Compound & Space group & Method & Result \\
\hline
HfNi5P4 & Immm & DFT (r2SCAN) & cell volume V (Z = 2) 268.2 Å³ \\
orthorhombic SiPI & Pca2$_1$ & r2SCAN+rVV10 & unit cell volume 341.6 Å³; number of formula units Z 4 \\